DFT results

compound	space group	functional	remark	result
δ-Pd2Al3	-	optPBE-vdW	-	unit-cell volume (Z = 1) 81.85 Å³
KAg2SbS4	I-42m	BEEF-vdW	-	unit-cell volume (16 atoms) 432.3 Å³
CaCu4Au	No. 187	DFT-r2SCAN	-	unit-cell volume (6 atoms) 95.40 Å³
TaHf5	P-62m	DFT-PBE	-	unit-cell volume (6 atoms) 131.2 Å³; volume per atom 21.87 Å³
GeSiC2	No. 187	MACE-MPA-0+D3(BJ) (machine-learned potential)	doubtful: it relaxed to a cell whose proportions differ from the given one's by over 8%	unit-cell volume 61.46 Å³; number of formula units Z 1
KTl2AlF6	No. 225	WC	-	unit-cell volume (40 atoms) 645.0 Å³
In3As2Sb	No. 119	PET-MAD-S 1.6 (machine-learned potential)	-	unit-cell volume 365.9 Å³; number of atoms in the cell 12; volume per atom 30.49 Å³
SbB2N3	No. 176	r²SCAN+rVV10	-	unit-cell volume 136.3 Å³; number of formula units Z 2
MgZn5S6	No. 8	DFT-PBE	-	unit-cell volume 496.6 Å³; number of atoms in the cell 24
ilmenite-type ZnSnO3	-	MACE-MPA-0 (machine-learned potential)	-	unit-cell volume (hexagonal axes) 356.7 Å³; number of formula units Z 6
hexagonal NiTe	-	DFT-PBE	-	unit-cell volume 74.33 Å³; number of formula units Z 2
BaBe2S3	No. 63	DFT-r2SCAN	-	unit-cell volume 483.4 Å³; number of atoms in the cell 24; volume per atom 20.14 Å³
ZrPdAgTl	No. 216	DFT-PBEsol	-	unit-cell volume (16 atoms) 294.3 Å³
Co5NiAl6	Immm	HISS	doubtful	unit-cell volume (24 atoms) 288.1 Å³
WSSe	No. 164	PET-OMat-S+D3(BJ) (machine-learned potential)	-	unit-cell volume (6 atoms) 112.8 Å³; volume per atom 18.80 Å³
NbAl3	No. 166	DFT (LDA)	-	unit-cell volume (hexagonal axes, Z = 3) 182.5 Å³